Computed values

L21 TaCo₂Ga (110) surface, thickness t = 4.2 Å by PBEsol+DMFT => electronic heat capacity coefficient γ 11.372 mJ/(mol K²)
BaPtGe (space group Pnma) by r²SCAN => energy above hull 114 meV/atom, cohesive energy 4.77 eV/atom, states at Fermi level 0.22 per eV per atom, unenhanced Sommerfeld coefficient 1.56 mJ/(mol K²), density 8.18 g/cm³, formation energy with spin-orbit coupling -0.888 eV/atom
Hf₅NiSb₃ (space group P6₃/mcm) by r²SCAN => energy above hull 11 meV/atom, cohesive energy 5.48 eV/atom, states at Fermi level 0.60 per eV per atom, unenhanced Sommerfeld coefficient 12.69 mJ/(mol K²), density 12.17 g/cm³, formation energy with spin-orbit coupling -0.583 eV/atom
Cu₃Ni₄ZrO₁₂ (space group Im3̄) by r2SCAN+U => energy above hull 67 meV/atom, states at Fermi level 0.18 per eV per atom, unenhanced Sommerfeld coefficient 8.4 mJ/(mol K²), density 6.41 g/cm³
CsErSiS₄ (space group P2₁2₁2₁) by r2SCAN+rVV10 => vibrational entropy (50 K) 35.0 J/(mol K), vibrational entropy (100 K) 85.4 J/(mol K), vibrational entropy (200 K) 166.6 J/(mol K), vibrational entropy (298 K) 225.4 J/(mol K), vibrational entropy (600 K) 338.8 J/(mol K), vibrational entropy (1000 K) 426.3 J/(mol K)
CuIn₂Se₄ (space group C2/m) by r2SCAN+rVV10 => energy above hull 74 meV/atom, cohesive energy 3.37 eV/atom, states at Fermi level 0.19 per eV per atom, unenhanced Sommerfeld coefficient 3.08 mJ/(mol K²), density 6.15 g/cm³
TiSiC₂ (space group R3m) by r²SCAN => entropy at 298.15 K 47.04 J/(mol K)
Zr₁₀Bi₇ (space group P3̄1m) by r²SCAN => energy above hull 0.0 meV/atom, cohesive energy 4.75 eV/atom, states at Fermi level 0.62 per eV per atom, unenhanced Sommerfeld coefficient 24.8 mJ/(mol K²), density 9.75 g/cm³, formation energy with spin-orbit coupling -0.426 eV/atom
Cu₂GaBSe₄ (space group I4̄) by r²SCAN => vibrational entropy (50 K) 28.8 J/(mol K), vibrational entropy (100 K) 87.2 J/(mol K), vibrational entropy (200 K) 184.8 J/(mol K), vibrational entropy (298 K) 253.6 J/(mol K), vibrational entropy (600 K) 384.8 J/(mol K), vibrational entropy (1000 K) 484.8 J/(mol K)
FeRh4ZnAl2 (space group P4/mmm) by r²SCAN => energy above hull 13 meV/atom, cohesive energy 5.19 eV/atom, states at Fermi level 0.16 per eV per atom, unenhanced Sommerfeld coefficient 2.96 mJ/(mol K²), density 9.20 g/cm³
HfMoZr4N6 (space group Pm), +1.2% uniaxial strain along [001] by PBEsol+DMFT => electronic heat capacity coefficient γ 9.44 mJ/(mol K²)
Ca₂RhIrGe₂ (space group Ibam) by r²SCAN => energy above hull 31 meV/atom, cohesive energy 4.86 eV/atom, states at Fermi level 0.47 per eV per atom, unenhanced Sommerfeld coefficient 6.60 mJ/(mol K²), density 7.13 g/cm³, formation energy with spin-orbit coupling -0.770 eV/atom
FeRh5Al6 (space group Immm) by PBEsol+DMFT at 600 K with a fixed double counting => magnetic ions' share of the states at the poorer edge of the gap by DMFT, taken as 0 if there is no gap or a wide band sets it 0.00 %, electronic heat capacity coefficient by DMFT 5.34 mJ/(mol K²)
Zr₆Fe₅Co (space group Immm) by r²SCAN => energy above hull 97 meV/atom, cohesive energy 5.26 eV/atom, states at Fermi level 0.45 per eV per atom, unenhanced Sommerfeld coefficient 12.6 mJ/(mol K²), density 7.57 g/cm³
Ta₂ON₂ (space group Cmc2₁) by PET-MAD, harmonic, at constant volume, on a structure that the potential relaxed and DFT didn't => harmonic heat capacity at 298 K by a learned potential 93.5 J/(mol K)
Fe2MnAl (space group I4mm) by r²SCAN => vibrational entropy (50 K) 5.2 J/(mol K), vibrational entropy (100 K) 27.2 J/(mol K), vibrational entropy (200 K) 73.6 J/(mol K), vibrational entropy (298 K) 108.0 J/(mol K), vibrational entropy (600 K) 174.0 J/(mol K), vibrational entropy (1000 K) 224.4 J/(mol K)